At the DFT-r2SCAN level, BaSn intermetallic [Cmcm, no. 63] shows a 5p orbital population per Ba atom (occupied states) of 6.0, a barium 5p band centre (filled states only, Fermi level at zero) of -14.37 eV, a 5s orbital population per Sn atom (occupied states) of 1.6, a tin 5s band centre (filled states only, Fermi level at zero) of -7.20 eV, a 5p orbital population per Sn atom (occupied states) of 3.6 and a tin 5p band centre (filled states only, Fermi level at zero) of -1.92 eV.
At the DFT-r2SCAN level, Y4Ni2Ge4Bi [C2/m, no. 12] shows a 4p orbital population per Ge atom (occupied states) of 3.1, a germanium 4p band centre (filled states only, Fermi level at zero) of -2.97 eV, a 6s orbital population per Bi atom (occupied states) of 1.7, a bismuth 6s band centre (filled states only, Fermi level at zero) of -11.28 eV, a 6p orbital population per Bi atom (occupied states) of 3.3 and a bismuth 6p band centre (filled states only, Fermi level at zero) of -3.30 eV.
At the DFT-r2SCAN level, Na4MgSi2Se6 [C2, no. 5] shows a 3p orbital population per Si atom (occupied states) of 2.4, a 4p orbital population per Se atom (occupied states) of 5.0 and a VBM-referenced center of mass of the occupied Se 4p partial DOS of -1.73 eV.
According to DFT-r2SCAN, LaIrIn4 intermetallic [Pmma, no. 51] has a 5d orbital population per La atom (occupied states) of 2.2, a lanthanum 5d band centre (filled states only, Fermi level at zero) of -2.76 eV, a 4f orbital population per La atom (occupied states) of 0.2, a lanthanum 4f band centre (filled states only, Fermi level at zero) of -1.79 eV, a 5d orbital population per Ir atom (occupied states) of 8.1 and an iridium 5d band centre (filled states only, Fermi level at zero) of -3.19 eV.
According to DFT-r2SCAN, C12A7 electride (Ca6Al7O16) has a 3p orbital population per Al atom (occupied states) of 0.7, an aluminum 3p band centre (filled states only, Fermi level at zero) of -7.52 eV, a 2p orbital population per O atom (occupied states) of 5.3 and an oxygen 2p band centre (filled states only, Fermi level at zero) of -6.56 eV.
According to DFT-r2SCAN, Hf3PdPt2Zn2Al [Amm2, no. 38] has a 3d orbital population per Zn atom (occupied states) of 9.9, a zinc 3d band centre (filled states only, Fermi level at zero) of -7.33 eV, a 3p orbital population per Al atom (occupied states) of 2.5 and an aluminum 3p band centre (filled states only, Fermi level at zero) of -3.24 eV.
At the DFT-r2SCAN level, Hf2AsP [P6_3/mmc, no. 194] shows a 5d orbital population per Hf atom (occupied states) of 3.1, a 4s orbital population per As atom (occupied states) of 1.5, an arsenic 4s band centre (filled states only, Fermi level at zero) of -11.67 eV, a 4p orbital population per As atom (occupied states) of 3.8, an arsenic 4p band centre (filled states only, Fermi level at zero) of -3.66 eV and a 3p orbital population per P atom (occupied states) of 3.7.
According to r2SCAN+rVV10, C22H24N2NiO8 [P-1, no. 2] has a 2p orbital population per N atom (occupied states) of 3.6, a VBM-referenced center of mass of the occupied N 2p partial DOS of -5.03 eV, a 1s orbital population per H atom (occupied states) of 0.6, a VBM-referenced center of mass of the occupied H 1s partial DOS of -6.57 eV, a 3d orbital population per Ni atom (occupied states) of 8.3 and a VBM-referenced center of mass of the occupied Ni 3d partial DOS of -1.25 eV.
At the r2SCAN+rVV10 level, Tl2Ce2PaS6 (thallium cerium protactinium sulfide) [C2/m, no. 12] shows a 6s orbital population per Tl atom (occupied states) of 1.9, a VBM-referenced center of mass of the occupied Tl 6s partial DOS of -5.51 eV, a 6p orbital population per Tl atom (occupied states) of 0.8, a 5d orbital population per Ce atom (occupied states) of 1.7, a 4f orbital population per Ce atom (occupied states) of 1.2 and a VBM-referenced center of mass of the occupied Ce 4f partial DOS of -0.60 eV.
At the DFT-r2SCAN level, Zr4SiAs [P4/mcc, no. 124] shows a 4p orbital population per As atom (occupied states) of 3.6 and an arsenic 4p band centre (filled states only, Fermi level at zero) of -4.33 eV.
According to r2SCAN+rVV10, C19H15BiO4S [P-1, no. 2] has a 1s orbital population per H atom (occupied states) of 0.7, a VBM-referenced center of mass of the occupied H 1s partial DOS of -6.15 eV, a 2p orbital population per C atom (occupied states) of 2.8, a VBM-referenced center of mass of the occupied C 2p partial DOS of -5.11 eV, a 6s orbital population per Bi atom (occupied states) of 1.8 and a VBM-referenced center of mass of the occupied Bi 6s partial DOS of -9.33 eV.
According to DFT-r2SCAN, BaCaBi4O8 (barium calcium bismuth oxide) [R3m, no. 160] has a 5p orbital population per Ba atom (occupied states) of 5.8, a VBM-referenced center of mass of the occupied Ba 5p partial DOS of -12.00 eV, a 6s orbital population per Bi atom (occupied states) of 1.8, a VBM-referenced center of mass of the occupied Bi 6s partial DOS of -8.92 eV, a 6p orbital population per Bi atom (occupied states) of 1.4 and a VBM-referenced center of mass of the occupied Bi 6p partial DOS of -4.16 eV.
According to DFT-r2SCAN, Ra2CePtO6 (radium cerium platinum oxide) [Fm-3m, no. 225] has a 2p orbital population per O atom (occupied states) of 4.9 and a VBM-referenced center of mass of the occupied O 2p partial DOS of -2.62 eV.
According to DFT-r2SCAN, Nd5O4(TeO3)2Cl3 [C2/m, no. 12] has a 3p orbital population per Cl atom (occupied states) of 5.6, a VBM-referenced center of mass of the occupied Cl 3p partial DOS of -1.60 eV, a 2p orbital population per O atom (occupied states) of 4.9 and a VBM-referenced center of mass of the occupied O 2p partial DOS of -1.97 eV.
At the DFT-r2SCAN level, Sc7Au2Te2 (scandium gold telluride) [Imm2, no. 44] shows a 5p orbital population per Te atom (occupied states) of 4.6 and a tellurium 5p band centre (filled states only, Fermi level at zero) of -4.44 eV.
At the DFT-r2SCAN level, Co3IrPt4 intermetallic [Pmma, no. 51] shows a 3d orbital population per Co atom (occupied states) of 7.6, a cobalt 3d band centre (filled states only, Fermi level at zero) of -2.92 eV, a 5d orbital population per Ir atom (occupied states) of 8.0, an iridium 5d band centre (filled states only, Fermi level at zero) of -3.52 eV, a 5d orbital population per Pt atom (occupied states) of 9.0 and a platinum 5d band centre (filled states only, Fermi level at zero) of -3.95 eV.
According to DFT-r2SCAN, LaYCuZn intermetallic [F-43m, no. 216] has a 5d orbital population per La atom (occupied states) of 2.8, a lanthanum 5d band centre (filled states only, Fermi level at zero) of -1.85 eV, a 4f orbital population per La atom (occupied states) of 0.2, a lanthanum 4f band centre (filled states only, Fermi level at zero) of -1.19 eV, a 4d orbital population per Y atom (occupied states) of 2.1 and an yttrium 4d band centre (filled states only, Fermi level at zero) of -1.75 eV.
At the DFT-r2SCAN level, Hf2MnPt9 [P4/mmm] shows a 5d orbital population per Hf atom (occupied states) of 2.9, a hafnium 5d band centre (filled states only, Fermi level at zero) of -3.89 eV, a 3d orbital population per Mn atom (occupied states) of 5.4, a manganese 3d band centre (filled states only, Fermi level at zero) of -2.89 eV, a 5d orbital population per Pt atom (occupied states) of 9.0 and a platinum 5d band centre (filled states only, Fermi level at zero) of -3.57 eV.
At the r2SCAN+U level, Tl3BaMn2F9 (thallium barium manganese fluoride) [P-3m1, no. 164] shows a 6s orbital population per Tl atom (occupied states) of 1.9, a VBM-referenced center of mass of the occupied Tl 6s partial DOS of -3.68 eV, a 6p orbital population per Tl atom (occupied states) of 0.5, a VBM-referenced center of mass of the occupied Tl 6p partial DOS of -4.13 eV, a 5p orbital population per Ba atom (occupied states) of 5.9 and a VBM-referenced center of mass of the occupied Ba 5p partial DOS of -11.06 eV.
At the r2SCAN+rVV10 level, Ba4Sb2F [I4/mmm, no. 139] shows a 2p orbital population per F atom (occupied states) of 5.6 and a fluorine 2p band centre (filled states only, Fermi level at zero) of -8.43 eV.
According to DFT-r2SCAN, La3RhO7 (lanthanum rhodium oxide) [Cmcm, no. 63] has a 2p orbital population per O atom (occupied states) of 4.7 and a VBM-referenced center of mass of the occupied O 2p partial DOS of -2.42 eV.
According to DFT-r2SCAN, CaPdAg3 intermetallic [P2_1/m, no. 11] has a 4d orbital population per Pd atom (occupied states) of 9.6, a palladium 4d band centre (filled states only, Fermi level at zero) of -2.39 eV, a 4d orbital population per Ag atom (occupied states) of 9.9 and a silver 4d band centre (filled states only, Fermi level at zero) of -4.79 eV.
According to r2SCAN+rVV10, Cs2KMg2Br7 (cesium potassium magnesium bromide) [I4/mmm, no. 139] has a 5p orbital population per Cs atom (occupied states) of 6.0, a VBM-referenced center of mass of the occupied Cs 5p partial DOS of -6.70 eV, a 3p orbital population per K atom (occupied states) of 6.0, a VBM-referenced center of mass of the occupied K 3p partial DOS of -12.27 eV, a 4p orbital population per Br atom (occupied states) of 5.8 and a VBM-referenced center of mass of the occupied Br 4p partial DOS of -1.34 eV.
At the r2SCAN+U level, K3BaCe2O6 (potassium barium cerium oxide) [C2/m, no. 12] shows a 4f orbital population per Ce atom (occupied states) of 1.0, a cerium 4f band centre (filled states only, Fermi level at zero) of -1.39 eV, a 2p orbital population per O atom (occupied states) of 5.0 and an oxygen 2p band centre (filled states only, Fermi level at zero) of -3.26 eV.
According to r2SCAN+rVV10, InSbTe3 [R3m] has a 5s orbital population per Te atom (occupied states) of 1.8, a VBM-referenced center of mass of the occupied Te 5s partial DOS of -11.15 eV, a 5p orbital population per Te atom (occupied states) of 4.3 and a VBM-referenced center of mass of the occupied Te 5p partial DOS of -2.65 eV.
According to DFT-r2SCAN, SrNiGe3 (strontium nickel germanide) [I4mm, no. 107] has a 3d orbital population per Ni atom (occupied states) of 8.9, a nickel 3d band centre (filled states only, Fermi level at zero) of -2.20 eV, a 4s orbital population per Ge atom (occupied states) of 1.6, a germanium 4s band centre (filled states only, Fermi level at zero) of -8.42 eV, a 4p orbital population per Ge atom (occupied states) of 2.9 and a germanium 4p band centre (filled states only, Fermi level at zero) of -3.29 eV.
At the DFT-r2SCAN level, Sc4In3Si (scandium indium silicide) [Pmm2, no. 25] shows a 3p orbital population per Si atom (occupied states) of 3.2 and a silicon 3p band centre (filled states only, Fermi level at zero) of -2.59 eV.
According to DFT-r2SCAN, NiCuAl intermetallic [Cmcm, no. 63] has a 3d orbital population per Ni atom (occupied states) of 9.0, a nickel 3d band centre (filled states only, Fermi level at zero) of -2.14 eV, a 3d orbital population per Cu atom (occupied states) of 9.7, a copper 3d band centre (filled states only, Fermi level at zero) of -3.37 eV, a 3p orbital population per Al atom (occupied states) of 2.5 and an aluminum 3p band centre (filled states only, Fermi level at zero) of -4.35 eV.
According to r2SCAN+rVV10, C14H19NO2 [P2_1, no. 4] has a 2p orbital population per C atom (occupied states) of 2.9, a VBM-referenced center of mass of the occupied C 2p partial DOS of -4.55 eV, a 1s orbital population per H atom (occupied states) of 0.7, a VBM-referenced center of mass of the occupied H 1s partial DOS of -4.77 eV, a 2p orbital population per O atom (occupied states) of 4.6 and a VBM-referenced center of mass of the occupied O 2p partial DOS of -2.66 eV.
At the DFT-r2SCAN level, BaPdPtGe2 (barium palladium platinum germanide) [I-4m2, no. 119] shows a 5p orbital population per Ba atom (occupied states) of 6.0, a barium 5p band centre (filled states only, Fermi level at zero) of -13.76 eV, a 4d orbital population per Pd atom (occupied states) of 9.3, a palladium 4d band centre (filled states only, Fermi level at zero) of -3.56 eV, a 5d orbital population per Pt atom (occupied states) of 9.0 and a platinum 5d band centre (filled states only, Fermi level at zero) of -3.72 eV.
According to DFT-r2SCAN, BaY2F8 [I-42m] has a 5p orbital population per Ba atom (occupied states) of 5.9, a VBM-referenced center of mass of the occupied Ba 5p partial DOS of -7.85 eV, a 4d orbital population per Y atom (occupied states) of 1.0, a VBM-referenced center of mass of the occupied Y 4d partial DOS of -1.65 eV, a 2p orbital population per F atom (occupied states) of 5.6 and a VBM-referenced center of mass of the occupied F 2p partial DOS of -0.95 eV.
According to r2SCAN+rVV10, Ba2CdAsP [Cmc2_1, no. 36] has a 5p orbital population per Ba atom (occupied states) of 6.0, a VBM-referenced center of mass of the occupied Ba 5p partial DOS of -13.13 eV, a 4d orbital population per Cd atom (occupied states) of 10, a VBM-referenced center of mass of the occupied Cd 4d partial DOS of -8.60 eV, a 4s orbital population per As atom (occupied states) of 1.8 and a VBM-referenced center of mass of the occupied As 4s partial DOS of -9.44 eV.